DFT results

## Ni3O4 in Cmmm, (201) surface, ending in O over Ni3O2
r2SCAN+U results
energy of filled surface states above the top of the valence band: 0.34 eV
depth of empty surface states below the conduction band minimum: 0.51 eV
azimuthally averaged tensile surface stress: 2.0 N/m

## (331)-oriented Cs$_{2}$TaCl$_{6}$ surface in Fm-3m, No. 225, outermost layer 2 Cl, subsurface CsCl
r2SCAN+rVV10 results
energy of filled surface states above the top of the valence band: 0.20 eV
azimuthally averaged tensile surface stress: 0.2 N/m